{"compound": "VPO4·H2O", "space_group": "C2/c", "method": "r2SCAN+U", "m_e* [mₑ]": 4.60}
{"compound": "Ba₇In₂Se₆F₈", "space_group": "C2/m", "method": "r2SCAN meta-GGA", "second-order elastic constant C11 [GPa]": 72.1, "second-order elastic constant C12 [GPa]": 29.5, "second-order elastic constant C13 [GPa]": 24.0, "second-order elastic constant C22 [GPa]": 89.1, "second-order elastic constant C23 [GPa]": 26.9, "second-order elastic constant C33 [GPa]": 62.1}